First-principles data

r²SCAN+rVV10 with HSE06 band edges run on F-43m InAs (100)/P4mm BaTiO₃ (100) heterointerface finished: band offset VBM(InAs) − VBM(BaTiO₃) = 2.97 eV, band offset CBM(InAs) − CBM(BaTiO₃) = -0.0205 eV
r²SCAN+rVV10 with HSE06 band edges run on Fm-3m NaBr (110)/R32 Ga₇Te₁₀ (01-12) heterointerface finished: band offset VBM(NaBr) − VBM(Ga₇Te₁₀) = -2.55 eV, band offset CBM(NaBr) − CBM(Ga₇Te₁₀) = 1.30 eV
r²SCAN+rVV10 with HSE06 band edges run on F-43m AlSb(110) on Fm-3m CaO(100), fit 2 finished: band offset VBM(AlSb) − VBM(CaO) = 1.76 eV, band offset CBM(AlSb) − CBM(CaO) = -2.00 eV
r²SCAN+rVV10 with HSE06 band edges run on R-3m CuCrO2(1-102) on I-4 ZnAl2Te4(001), fit 3 finished: band offset VBM(CuCrO₂) − VBM(ZnAl₂Te₄) = -0.714 eV, band offset CBM(CuCrO₂) − CBM(ZnAl₂Te₄) = 0.350 eV
r²SCAN+rVV10 with HSE06 band edges run on Fm-3m MgO (100)/P4₂/mnm FeF₂ (110) heterointerface finished: band offset VBM(MgO) − VBM(FeF₂) = -2.02 eV, band offset CBM(MgO) − CBM(FeF₂) = 0.97 eV
r²SCAN+rVV10 with HSE06 band edges run on P43212 ZnP2(001) on Fm-3m MgS(100) finished: band offset VBM(ZnP₂) − VBM(MgS) = 0.986 eV, band offset CBM(ZnP₂) − CBM(MgS) = -0.723 eV
r²SCAN+rVV10 with HSE06 band edges run on Fm-3m LaN (100)/P2₁/c La₂SiO₅ (10-1) heterointerface finished: band offset VBM(LaN) − VBM(La₂SiO₅) = 3.13 eV, band offset CBM(LaN) − CBM(La₂SiO₅) = -2.47 eV
r²SCAN+rVV10 with HSE06 band edges run on F-43m BeTe (110)/R-3m Th₃N₄ (0001) heterointerface finished: band offset VBM(BeTe) − VBM(Th₃N₄) = 0.751 eV, band offset CBM(BeTe) − CBM(Th₃N₄) = 0.900 eV
r²SCAN+rVV10 with dielectric-dependent hybrid r²SCAN band edges run on Fd-3m Si (110)/I-42d CuAlS₂ (110) heterointerface, coincidence cell 2 (remark: not checked against measurements) finished: band offset VBM(Si) − VBM(CuAlS₂) = 1.48 eV, band offset CBM(Si) − CBM(CuAlS₂) = -0.84 eV
r²SCAN+rVV10 with dielectric-dependent hybrid r²SCAN band edges run on F-43m InP (100)/I-42d CuAlTe₂ (001) heterointerface, coincidence cell 2 (remark: not checked against measurements) finished: band offset VBM(InP) − VBM(CuAlTe₂) = -0.79 eV, band offset CBM(InP) − CBM(CuAlTe₂) = -1.48 eV
r²SCAN+rVV10 with HSE06 band edges run on F-43m BN (110)/F-43m InP (110) heterointerface finished: band offset VBM(BN) − VBM(InP) = -2.45 eV, band offset CBM(BN) − CBM(InP) = 1.96 eV
r²SCAN+rVV10 with HSE06 band edges run on P63mc Al4SiC4(10-10) on P63mc ZnO(10-10) finished: band offset VBM(Al₄SiC₄) − VBM(ZnO) = 1.90 eV, band offset CBM(Al₄SiC₄) − CBM(ZnO) = 1.31 eV
r²SCAN+rVV10 with HSE06 band edges run on P6₃/mmc MoTe₂ (0001)/Fm-3m MgO (100) heterointerface finished: band offset VBM(MoTe₂) − VBM(MgO) = 1.22 eV, band offset CBM(MoTe₂) − CBM(MgO) = -4.26 eV
r²SCAN+rVV10 with HSE06 band edges run on Pnma GdGaO₃ (110)/P4₂/mnm TiO₂ (101) heterointerface (remark: 4f levels left out) finished: band offset VBM(GdGaO₃) − VBM(TiO₂) = -1.52 eV, band offset CBM(GdGaO₃) − CBM(TiO₂) = 0.93 eV
r²SCAN+rVV10 with HSE06 band edges run on P63/mmc InSe(0001) on R-3m Bi2Se3(0001) finished: band offset VBM(InSe) − VBM(Bi₂Se₃) = 0.11 eV
r²SCAN+rVV10 with HSE06 band edges run on I-42d CaGeN2(001) on F-43m BeTe(100) finished: band offset VBM(CaGeN₂) − VBM(BeTe) = -1.09 eV, band offset CBM(CaGeN₂) − CBM(BeTe) = 0.540 eV